Calculated properties

Ge6STe5 (P-3m1) by r2SCAN+rVV10+SOC → conventional cell volume (Z = 1) 300.3 Å³
stannite copper manganese tin sulfide by r2SCAN+rVV10 → unit-cell volume 320.9 Å³, number of atoms in the cell 16